First-principles data

compound  symmetry  method  remark  total spin moment [μB per formula unit]
TlAl₃Te₆  Pm  DFT (r2SCAN)  -  0.00
Ni₅CuSi₃  P6₃/mcm  DFT (r2SCAN)  -  0.00
BaNi₂(PO₄)₂  R-3  DFT (r2SCAN)  -  0.00
CoSc₂ZrO₆  R3  r²SCAN+U  -  0.00
KPd₄Tl₆  I-42m  DFT (r2SCAN)  -  0.00
RbCrVO3F3  P3  r²SCAN+U  the magnetic order is undecided  3.00
siderite (FeCO₃)  R-3c  DFT (r2SCAN)  other calculations of this phase find no net moment  4.0
Rb₂KYF₆  P2₁/c  DFT (r2SCAN)  -  0.00
LiCrGeS₄  Imma  DFT (r2SCAN)  -  0.00
FeAg  P4/mmm  DFT (r2SCAN)  -  3.00
Sc₂V₆O₉  C2/m  hybrid DFT (HSE06)  -  0.00
Cs₃Ce₂PuTe₆  C2/m  r²SCAN+rVV10  -  7.00